DFT results

PBEsol+DMFT run on trinickel silicide (Ni3Si) [Pm-3m, no. 221] finished: electronic heat capacity coefficient γ = 7.132 mJ/(mol K²)
r²SCAN run on Ga2NiSr2 [C2/m, no. 12] finished: energy above hull = 75 meV/atom, cohesive energy = 3.16 eV/atom, states at Fermi level = 0.65 per eV per atom, unenhanced Sommerfeld coefficient = 7.70 mJ/(mol K²), density = 4.94 g/cm³
r2SCAN+rVV10, harmonic run on sulvanite-type copper vanadium telluride (Cu3VTe4) finished: top of the phonon spectrum by r2SCAN = 301 cm⁻¹, vibrational entropy at 298 K by r2SCAN = 301.6 J/(mol K), most imaginary phonon (negative, or 0 if there is none) by r2SCAN = 0 cm⁻¹, root-mean-square displacement of Te along one axis at 0 K by r2SCAN = 0.0388 Å, mean frequency of Te's vibrations by r2SCAN = 122 cm⁻¹, mean force constant of Te by r2SCAN = 142 N/m
r²SCAN run on Ni2TiZr2 [Immm, no. 71] finished: energy above hull = 63 meV/atom, cohesive energy = 5.38 eV/atom, states at Fermi level = 1.21 per eV per atom, unenhanced Sommerfeld coefficient = 14.25 mJ/(mol K²), density = 6.88 g/cm³
PBEsol+DMFT run on Hf4NiGaN2 [P-6m2] finished: electronic heat capacity coefficient γ = 12.832 mJ/(mol K²)
r2SCAN, harmonic run on Zr2Ge [I4/mcm, no. 140] finished: ratio of the lowest phonon gap's upper edge to its lower (1 if there is no gap) by r2SCAN = 1, zero-point energy by r2SCAN = 32.0 meV per atom, vibrational entropy at 298 K by r2SCAN = 93.9 J/(mol K)
PBEsol+DMFT run on GaInPd2ScLa [P2/m, no. 10] finished: electronic heat capacity coefficient γ = 9.954 mJ/(mol K²)
PET-OMAD-S (machine-learned potential) run on Hf4GeC3 [Pm-3m] finished: mean linear thermal expansion coefficient at 300 K = 4.257 10⁻⁶/K, mean Grüneisen parameter at 300 K = 1.179, heat capacity at constant pressure at 300 K = 169.20 J/(mol K), entropy at 298.15 K = 213.44 J/(mol K)
r²SCAN run on GaAl2P3 [Cc] finished: vibrational entropy (50 K) = 7.8 J/(mol K), vibrational entropy (100 K) = 31.8 J/(mol K), vibrational entropy (200 K) = 86.4 J/(mol K), vibrational entropy (298 K) = 132.6 J/(mol K), vibrational entropy (600 K) = 227.4 J/(mol K), vibrational entropy (1000 K) = 301.2 J/(mol K)
r²SCAN run on FeRuRh6 [P4/mmm] finished: energy above hull = 20 meV/atom, cohesive energy = 5.50 eV/atom, states at Fermi level = 0.98 per eV per atom, unenhanced Sommerfeld coefficient = 18.40 mJ/(mol K²), density = 11.85 g/cm³
r²SCAN run on dierbium trisulfide (Er2S3) [Pnma, no. 62] finished: isochoric heat capacity (50 K) = 31.5 J/(mol K), isochoric heat capacity (100 K) = 70.5 J/(mol K), isochoric heat capacity (200 K) = 105.0 J/(mol K), isochoric heat capacity (298 K) = 115.0 J/(mol K), isochoric heat capacity (600 K) = 122.0 J/(mol K), isochoric heat capacity (1000 K) = 124.0 J/(mol K)
r²SCAN run on Ni12Sr2P7 [P-6, no. 174] finished: energy above hull = 94 meV/atom, cohesive energy = 4.61 eV/atom, states at Fermi level = 0.70 per eV per atom, unenhanced Sommerfeld coefficient = 34.6 mJ/(mol K²), density = 6.81 g/cm³